{"compound": "BiUTiO6", "space_group": "P-31c", "method": "r²SCAN+U", "unsigned on-site spin magnetic moment (U, w/ SOC) [μB]": 0.83, "net spin moment with SOC [μB per formula unit]": 0.93}
{"compound": "K3Sc3NpS8", "space_group": "R-3m", "method": "r²SCAN+rVV10", "unsigned on-site spin magnetic moment (Np, w/ SOC) [μB]": 2.75}
{"compound": "FeCoIr2", "space_group": "I4/mmm", "method": "r²SCAN", "unsigned on-site spin magnetic moment (Fe, w/ SOC) [μB]": 3.10, "unsigned on-site spin magnetic moment (Co, w/ SOC) [μB]": 1.88}
{"compound": "Pb4Gd3BiO14", "space_group": "R-3m", "method": "r²SCAN", "unsigned on-site spin magnetic moment (Gd, w/ SOC) [μB]": 6.85, "net spin moment with SOC [μB per formula unit]": 6.97}